{"compound": "praseodymium orthotantalate", "space_group": "I4_1/amd", "method": "r2SCAN meta-GGA", "bulk modulus [GPa]": 124}
{"compound": "Ag(111) on CaO(001) (rock salt structure)", "method": "r2SCAN+rVV10 with HSE06 band edges", "Schottky barrier Φ_n [eV]": 3.01}
{"compound": "Ti6O", "space_group": "P-31c", "system": "(0001) face", "method": "r2SCAN meta-GGA", "surface energy per unit area [J m⁻²]": 2.13}
{"compound": "Sc4ZrRh", "space_group": "P4/mmm", "method": "r2SCAN meta-GGA", "net magnetic moment μ [μB per atom]": 0.00}
{"compound": "CrCo5", "space_group": "C2/m", "method": "r2SCAN meta-GGA", "remark": "doubtful", "average volume per atom [Å³ per atom]": 10.9}
{"compound": "tetragonal LaOF(101) on cubic GaAs(111)B, lattice match 2", "method": "r2SCAN+rVV10 with HSE06 band edges", "VBO (LaOF − GaAs) [eV]": -3.21, "CBO (LaOF − GaAs) [eV]": 1.88}
{"compound": "ZrNH", "space_group": "F-43m", "method": "HSE06 hybrid DFT", "lowest zone-center optical phonon frequency (negative if imaginary) [cm^-1]": 360.6}
{"compound": "Sb2Te2S", "space_group": "R-3m", "method": "Boltzmann equation in r2SCAN+D4", "wave-like tunneling fraction of the lattice thermal conductivity at room temperature from the Boltzmann transport equation with r2SCAN [%]": 16.08, "Tr(κ_L)/3 at room temperature from DFT (r2SCAN) and the Boltzmann transport equation [W/(m K)]": 1.42, "r2SCAN BTE mode-averaged phonon linewidth normalized by frequency at room temperature [%]": 6.63, "κ_lat along the lowest-conductivity axis (T = 300 K, BTE, r²SCAN) [W/(m K)]": 0.53, "κ_ph anisotropy ratio (max/min, 300 K, r2SCAN-BTE)": 3.55}